Pd2Al in Cmc2_1, constrained to the Au2Al lattice / DFT-HSE06 (remark: doubtful: it relaxed to a cell whose proportions differ from the given one's by over 8%) / density of states within about 0.2 eV of the Fermi level: 0.279 states/eV per atom
Ti5Ga in Cmmm / SevenNet-0 (machine-learned potential) (remark: doubtful: it relaxed to a cell whose proportions differ from the given one's by over 8%) / lowest optical phonon at the zone centre (negative if imaginary): 90.74 cm⁻¹
2H delafossite CuAlO2, point defect As_Al, 1/8 substitution / r²SCAN+rVV10 (remark: doubtful: it includes the strain energy of another functional's geometry) / substitution energy: 7.99 eV
Sr2MgH6 in P-3m1, point defect Mg_i / DFT-HSE06 (remark: further charges may be stable) / transition level above valence band (+2/+1): 3.62 eV / transition level below conduction band (+2/+1): 0.10 eV / transition level above valence band (+1/0): 3.70 eV / transition level below conduction band (+1/0): 0.03 eV
CsTlSiSe2S in C2/m / r²SCAN+rVV10 / hole mass (along b): 0.68 m_e / hole mass (at 17° from a): 3.8 m_e / hole mass (at 17° from the normal to the ab plane): 4.9 m_e
GaN(110) [F-43m] with a Ca4Sb2O(001) [I4/mmm] overlayer / r²SCAN+rVV10 with HSE06 band edges / valence offset (film less substrate): 1.91 eV / conduction offset (film less substrate): 0.268 eV
SrCoAs2O7 in P21/c / r²SCAN+U / electron density of states mass: 0.50 m_e / effective density of conduction states at 300 K: 8.8e+18 per cm³ / distance to the next conduction band of its spin: 0.39 eV / hole mass: 42 m_e / hole density of states mass: 14 m_e / effective density of valence states at 300 K: 1.4e+21 per cm³
Hf3Pd4Sb4 in I-42m / DFT-r2SCAN / highest polar longitudinal frequency: 205 cm-1